Computed values

1. Sr2Cu in Pnnm: HISS volume of the unit cell 253.5 Å³, number of formula units Z 2